DFT results

According to DFT (r2SCAN), GeSi2V5 [I4/mcm, No. 140] has a lightness (L*) of 77, an a* of 0.00, a colour coordinate b* of 3 and a chroma in the CIE L*a*b* colour space of 3.
According to r2SCAN with HSE06 band edges, the S self-interstitial in BaPt2S3 [P4_12_12, No. 92] (in the growth limit that most favours this defect) (remark: further charges may be stable) has a formation energy for EF in the middle of the band gap of 1.25 eV.